First-principles data

PBE run on Ag₂SnPbI₆ (#83) finished: unit-cell volume = 438.0 Å³, number of formula units Z = 1
r²SCAN+U run on Sr₃YCoO₆ (#167) finished: unit-cell volume (hexagonal axes) = 905.5 Å³, number of formula units Z = 6, volume per atom = 13.72 Å³
r²SCAN+D4 run on ZnMoTeO₆ (#18) finished: unit-cell volume (Z = 2) = 233.5 Å³
r2SCAN run on Y₄PtS₂ (#63) finished: unit-cell volume (28 atoms) = 666.7 Å³